First-principles data

formula; space group; functional; cell volume [Å³]; number of atoms in the cell; volume per atom [Å³]
As9Cu2In3Si6; P1; HSE06; 453.2; 20; 22.66